crystal & space group & system & method & remark & result \\
\hline
Ba8SrSb6 & R-3 & at 300 K & r2SCAN+rVV10 & - & cutoff frequency for 50% of the phonon heat transport 23 cm-1; cutoff frequency for 90% of the phonon heat transport 73 cm-1 \\
C6H6O7 & P212121 & P = 1 GPa & TASK & doubtful & hole effective mass mh* harmonically averaged over directions 7.971 m0 \\
SnIn5 & Cmmm & - & DFT-HSE06 & - & electronic density of states near the Fermi level (within about 0.2 eV) 0.414 states/eV per atom \\
ScNb3P6O24 & R3 & - & DFT-r2SCAN & - & hole–LO-phonon Fröhlich coupling αh 7.83; mean longitudinal optical phonon energy 91 meV \\